{"compound": "Ca1 P1 Pt1", "space_group": "No. 26", "method": "r²SCAN", "theoretical density [g/cc]": 7.47}
{"compound": "Al3 Ta3 Ti2", "space_group": "No. 47", "method": "r²SCAN", "elastic stiffness constant C11 [GPa]": 173, "elastic stiffness constant C12 [GPa]": 137, "elastic stiffness constant C13 [GPa]": 137, "elastic stiffness constant C22 [GPa]": 201, "elastic stiffness constant C23 [GPa]": 104, "elastic stiffness constant C33 [GPa]": 224}
{"compound": "iron (Fe)", "space_group": "No. 63", "method": "r²SCAN + spin-orbit coupling", "spin contribution to the magnetization [T]": 2.69, "measured": "Fe (Im-3m): saturation magnetisation = 2.202 T"}
{"compound": "Pd1 Pt9 Ru2", "space_group": "No. 123", "system": "ruthenium-99 Mössbauer spectra", "method": "r²SCAN", "Ru isomer shift relative to Ru metal [mm/s]": -0.41, "electric quadrupole interaction parameter eQV_zz for ruthenium [mm/s]": -0.17, "electric field gradient Vzz at Ru [×10²¹ V/m²]": -2.20, "asymmetry parameter η of the Ru EFG tensor": 0.09}
{"compound": "Mn1 Ni3 O4", "space_group": "No. 221", "system": "temperature: 300, grain: 20", "method": "r²SCAN+U", "Γ_4ph/Γ_total of heat-carrying phonons at 300 K (r2SCAN+U, BTE) [%]": 8.1, "Λ50 (r2SCAN+U phonon BTE, 300 K) [nm]": 198.0}
{"compound": "Ag1 Pd1 Ti1 Zr1", "space_group": "No. 99", "method": "r²SCAN", "enthalpy of formation [eV per atom]": -0.33}
{"compound": "ordered Mg₀.₅Zn₀.₅SiAs₂", "space_group": "No. 82", "system": "(101)-oriented surface, As termination above Zn and, on the other side, Mg termination above As", "method": "r²SCAN", "average surface energy [J/m2]": 0.96, "average isotropic surface stress (positive = tensile) [N/m]": 2.0}
{"compound": "YSb on Ge(111)", "method": "r²SCAN", "interface energy [J/m2]": 0.47}
{"compound": "Ir6 Mn1 Ru5", "space_group": "No. 65", "method": "r²SCAN", "electric field gradient Vzz at Mn [×10²¹ V/m²]": -0.56, "asymmetry parameter η of the Mn EFG tensor": 0.97, "magnitude of the Mn quadrupole coupling constant [MHz]": 4.49, "highest ν_NQR(Mn) [MHz]": 1.19}
{"compound": "Ac1 As1 Cu1 H1", "space_group": "No. 156", "method": "r²SCAN", "conduction-band density-of-states effective mass [mₑ]": 0.24, "conduction-band effective DOS at 300 K [cm^-3]": 3e+18, "gap to the next-higher conduction band [eV]": 2.73, "effective mass (holes) [mₑ]": 0.27, "hole DOS mass mdh [mₑ]": 0.53, "VB effective density of states at 300 K [cm^-3]": 9.6e+18}
{"compound": "Al1 Au2 Sc2", "space_group": "No. 127", "method": "r²SCAN", "spectral extent of optical hyperbolicity [eV]": 0.00, "mean imaginary part of the interband dielectric function from 800 to 2500 nm": 38}
{"compound": "K1 Li1 Mn1 O2", "space_group": "No. 12", "system": "temperature: 300 K", "method": "r²SCAN+U", "v_median of heat carriers along the axis of smallest κ [km/s]": 1.7, "median heat-carrier lifetime in the least thermally conductive direction [ps]": 3.9}
{"compound": "rhodium monotelluride/InGaAs₂ (110) metal-semiconductor junction", "method": "r²SCAN", "interface energy [J/m2]": 0.41}
{"compound": "Tl2HgCdO4", "space_group": "P4/mmm", "method": "r²SCAN", "net magnetization [μB per atom]": 0.00}
{"compound": "Ba1 Cs2 Se4 Sn2", "space_group": "No. 12", "method": "r²SCAN+rVV10", "number of electrons in occupied 5p states per Cs atom": 6.0, "VBM-referenced center of mass of the occupied Cs 5p partial DOS [eV]": -9.09, "number of electrons in occupied 5p states per Ba atom": 6.0, "VBM-referenced center of mass of the occupied Ba 5p partial DOS [eV]": -12.98, "number of electrons in occupied 5s states per Sn atom": 1.7, "VBM-referenced center of mass of the occupied Sn 5s partial DOS [eV]": -6.25}
{"compound": "TbPdGe", "space_group": "Imm2", "method": "r²SCAN", "unscreened plasma frequency [eV]": 2.91, "rms electron group velocity at EF [×10⁵ m/s]": 4.03, "product of electrical resistivity ρ and carrier mean free path λ [×10⁻¹⁶ Ω m²]": 28.4, "smallest principal plasma frequency [eV]": 1.98, "maximum plasma frequency [eV]": 3.80, "product of resistivity and electron mean free path along the most favourable axis [×10⁻¹⁶ Ω m²]": 15.5}
{"compound": "a-Si₀.₈₃Ca₀.₁₇O₁.₆₉₆N₀.₀₈₉", "method": "r²SCAN", "remark": "a learned potential made the glass", "zero-frequency dielectric constant": 5.516}
{"compound": "Ba2 O4 V1", "space_group": "No. 14", "method": "r²SCAN+U", "volume expansion upon Li insertion [%]": 1.7, "average Li insertion potential vs. Li metal [V]": 0.38, "E_hull of the Li-filled phase (that phase excluded from the hull) [meV per atom]": 47, "moles of Li atoms taken up per mole of host formula units": 1, "avg. E_bind per interstitial Li atom [eV]": 0.38}
{"compound": "Ag5 Ba2 Mg12", "space_group": "No. 166", "method": "r²SCAN", "interband ε2 at 3 eV": 6.9, "interband ε2 at 5 eV": 2.0}
{"compound": "CsLaHgCl6", "space_group": "P-31c", "method": "r²SCAN+rVV10", "electric field gradient Vzz at Cl [×10²¹ V/m²]": 6.82, "asymmetry parameter η of the Cl EFG tensor": 0.54, "magnitude of the Cl quadrupole coupling constant [MHz]": 13.5, "highest ν_NQR(Cl) [MHz]": 7.06}
{"compound": "In1 Sc6 Si2", "space_group": "No. 71", "method": "r²SCAN", "magnetization [T]": 0.13, "degree of spin polarisation at the Fermi energy [%]": 50}
{"compound": "Ca6IrAg5", "space_group": "Cmmm", "method": "r²SCAN", "unscreened plasma frequency [eV]": 4.51, "rms electron group velocity at EF [×10⁵ m/s]": 5.29, "product of electrical resistivity ρ and carrier mean free path λ [×10⁻¹⁶ Ω m²]": 14.6, "smallest principal plasma frequency [eV]": 4.45, "maximum plasma frequency [eV]": 4.56, "product of resistivity and electron mean free path along the most favourable axis [×10⁻¹⁶ Ω m²]": 13.7}
{"compound": "Ca₂Mg(PO₄)₂·2H₂O", "space_group": "No. 2", "system": "conduction electrons", "method": "HSE06 + spin-orbit coupling", "thermoelectric power at 300 K and a carrier density of 1e+18 cm⁻³ [μV/K]": -398, "thermoelectric power at 300 K and a carrier density of 1e+19 cm⁻³ [μV/K]": -208, "thermoelectric power at 300 K and a carrier density of 1e+20 cm⁻³ [μV/K]": -66}
{"compound": "Ba1 Co1 Er2 O5", "space_group": "No. 62", "method": "r²SCAN+U", "shortest Co–O bond length [Å]": 2.00, "shortest Er–O bond length [Å]": 2.27, "shortest Ba–O bond length [Å]": 2.70}